Computed values

## orthorhombic gold silicide (AuSi) (Cmcm, no. 63)
r2SCAN meta-GGA results
conventional cell volume: 352.0 Å³
number of formula units Z: 8

## Na2HgGeTe4 (I-4)
r2SCAN meta-GGA results
volume of the unit cell (16 atoms): 581.4 Å³
volume per atom: 36.34 Å³